Calculated properties

Ag1 Bi1 Pd3(11-3) (P21/m) by r2SCAN+rVV10 → specific surface energy 1.35 J m⁻²
Cu3 Eu1 Ni2 (P6/mmm) by r2SCAN → resistivity–mean free path product along the worst axis 14.1 ×10⁻¹⁶ Ω m², current spin polarisation P -31 %
layered perovskite Sr2Nb2O7 (Cmc21) by r2SCAN → maximum longitudinal piezoelectric coefficient e33* 2.90 C m⁻², highest longitudinal piezoelectric charge constant d 24.2 pC/N, maximum shear piezoelectric charge constant 28.3 pC/N, hydrostatic piezoelectric strain coefficient (magnitude) 6.8 pC/N, highest longitudinal piezoelectric coefficient g 61.4 mV m/N, largest squared thickness coupling factor 12.4 %
La5 Ru1 Zn2 (Pbam) by r2SCAN → average volume of lanthanum atoms by Bader partitioning 27.5 Å³, average volume of ruthenium atoms by Bader partitioning 32.9 Å³, average volume of zinc atoms by Bader partitioning 31.9 Å³